First-principles data

* pyrochlore Tl₂Ru₂O₇: r²SCAN, harmonic, at constant volume r2SCAN harmonic phonon heat capacity at 298 K 222 J/(mol K)